MACE-MPA-0 (machine-learned potential) gives MgCd3SeTe3 (Amm2, #38) a unit cell volume of 551.6 Å³, a number of formula units Z of 2 and a volume per atom of 34.48 Å³. DFT (PBEsol) predicts that the Ru-Ir-Co compound RuIrCo2 (P4/mmm, #123) has a cell volume (Z = 1) of 47.79 Å³. DFT (r2SCAN) gives La2O (P-3m1) a unit-cell volume (Z = 1) of 76.32 Å³. PBE+D3 predicts that wurtzite-stannite Cu2CdGeS4 (Pmn2_1, #31) has a conventional cell volume (Z = 2) of 313.1 Å³ and a volume per atom of 19.57 Å³. MACE-MPA-0 (machine-learned potential) predicts that silver cobalt iridium telluride (Ag4Co3IrTe8) (R-3m, #166) has a volume of the conventional unit cell (hexagonal axes) of 1227 Å³, a number of formula units Z of 3 and a volume per atom of 25.57 Å³. DFT (LDA) predicts that lead tantalum oxide (Pb2TaO4) (I4/mmm, #139) has a unit cell volume (Z = 2) of 205.5 Å³. DFT (LDA) gives gold indium selenide (AuInSe2) (P1, #1) a cell volume V of 193.5 Å³ and a number of atoms in the cell of 8. DFT (PBE) gives the La-Mn-Pb compound La3Mn4Pb4 (I-42m, #121) a unit cell volume (22 atoms) of 552.6 Å³.